Eu-Pt-Al compound Eu3Pt4Al4 [No. 63]
functional: PBE+U
volume of the unit cell: 979.0 Å³
number of atoms in the cell: 44

Nd3Tb(PO4)4 [No. 8]
functional: r2SCAN
cell volume V (48 atoms): 617.3 Å³
volume per atom: 12.86 Å³

Fe-Pt-Co-Ni compound Fe2PtCo5Ni [No. 8]
functional: EAM (force field)
volume of the conventional unit cell: 205.5 Å³
number of atoms in the cell: 18
volume per atom: 11.42 Å³

Mn-Ni compound MnNi [No. 123]
functional: vdW-DF2
unit cell volume: 25.12 Å³
number of formula units Z: 1
volume per atom: 12.56 Å³